Simulation summary

[PBEsol] hexagonal Co9NiIr2 (P-62m): unit cell volume (12 atoms) = 133.5 Å³
[LDA] rhombohedral CdPtF6 (R-3): cell volume V (hexagonal axes, Z = 3) = 289.8 Å³
[HSE06] triclinic Mn3FeSe5 (P1): unit cell volume = 230.8 Å³, number of formula units Z = 1
[PET-OMat-S (machine-learned potential)] monoclinic LaCu2F6 (C2/m): unit cell volume (Z = 2) = 278.5 Å³
[PBEsol] orthorhombic Ta6MoCo5 (Immm) (remark: not the ground state): unit cell volume = 346.0 Å³, number of formula units Z = 2
[r2SCAN] cubic Mo3Zn2GaN (Fd-3m): unit cell volume = 1438 Å³, number of formula units Z = 16
[r2SCAN] SrI2-type EuI2: unit cell volume = 990.3 Å³, number of atoms in the cell = 24
[r2SCAN+rVV10] orthorhombic MgTe2O5 (Pbcn): volume of the conventional unit cell = 458.6 Å³, number of formula units Z = 4, volume per atom = 14.33 Å³
[SevenNet-l3i5 (machine-learned potential)] rhombohedral KCuF2 (R-3m): cell volume (hexagonal axes, Z = 3) = 255.9 Å³, volume per atom = 21.33 Å³
[r2SCAN+rVV10] rhombohedral K2Ca(SeO3)2 (R-3m): volume of the unit cell (hexagonal axes) = 535.6 Å³, number of atoms in the cell = 33, volume per atom = 16.23 Å³
[AM05] monoclinic Rb2CO3 (P21/c): unit-cell volume = 454.6 Å³, number of formula units Z = 4, volume per atom = 18.94 Å³
[PET-OMat-S (machine-learned potential)] cubic LaPdSb (F-43m): unit cell volume = 321.8 Å³, number of formula units Z = 4
[r2SCAN] LaCo2Ge2 (I4/mmm): volume of the unit cell = 173.6 Å³, number of atoms in the cell = 10
[r2SCAN+D3(BJ)] orthorhombic W2Ru (Cmmm): unit cell volume (Z = 4) = 181.2 Å³
[PBEsol] trigonal FeMnCo2Ni8 (P-31m): cell volume V = 126.9 Å³, number of atoms in the cell = 12
[r2SCAN+rVV10] orthorhombic Rb2Pt3Te4 (Fmmm): unit cell volume = 1114 Å³, number of atoms in the cell = 36
[r2SCAN+rVV10] triclinic Mg2MnI3Br3 (P1): conventional cell volume (9 atoms) = 276.3 Å³
[PBEsol] MgH2WO5 (P-1): unit cell volume = 212.5 Å³, number of formula units Z = 2
[PET-OMat-S (machine-learned potential)] orthorhombic CaFeRuSiP (Imm2): unit cell volume (Z = 2) = 157.5 Å³, volume per atom = 15.75 Å³
[MACE-MPA-0 (machine-learned potential)] rhombohedral KTlSn2Br6 (R3): unit cell volume (hexagonal axes, Z = 3) = 1215 Å³
[r2SCAN+U] monoclinic LiMg4AlV4O10 (C2/m): unit cell volume = 752.8 Å³, number of formula units Z = 4
[PBEsol] monoclinic Sr2P2O7 (C2/m): cell volume (Z = 2) = 322.7 Å³
[r2SCAN+rVV10] monoclinic NaCu3Se2 (C2/m): unit cell volume (Z = 4) = 427.2 Å³
[r2SCAN] rhombohedral Tl2O3 (R-3m): unit-cell volume (hexagonal axes, Z = 3) = 221.8 Å³